Simulation summary

zinc blende CuCl (space group No. 216); optB86b-vdW; cell volume 154.5 Å³; number of atoms in the cell 8
gamma-CuI (space group F-43m); PBEsol+SOC; cell volume (8 atoms) 209.8 Å³; volume per atom 26.22 Å³
BiScO3 (space group Pm-3m); PET-OMat-S (machine-learned potential); conventional cell volume 67.54 Å³; number of atoms in the cell 5
magnesium cobalt oxide Mg7Co2O9 (space group No. 65); r²SCAN+U; unit cell volume 675.4 Å³; number of formula units Z 4
Fe3Co2Ni intermetallic (space group No. 164); PBE; cell volume V 69.24 Å³; number of formula units Z 1
yttrium silver oxide Y2AgO2 (space group No. 139); MS0; conventional cell volume 182.6 Å³; number of formula units Z 2; volume per atom 18.26 Å³
magnesium indium phosphide Mg3InP3 (space group No. 160); HSE06; volume of the unit cell (hexagonal axes, 21 atoms) 483.6 Å³; volume per atom 23.03 Å³
Al3Ga2As4N (space group No. 160); r2SCAN; cell volume V (hexagonal axes, Z = 3) 604.5 Å³; volume per atom 20.15 Å³
potassium gold iron fluoride KAuFeF5 (space group No. 74); PBE+U; volume of the conventional unit cell (32 atoms) 560.6 Å³
Ag7Cu intermetallic (space group No. 139); HSE06; volume of the conventional unit cell 273.0 Å³; number of formula units Z 2
TaW2Cr intermetallic (space group No. 216); r2SCAN; unit cell volume (16 atoms) 244.8 Å³
GaPSe4 (space group No. 112); optB86b-vdW; volume of the unit cell (12 atoms) 330.1 Å³; volume per atom 27.51 Å³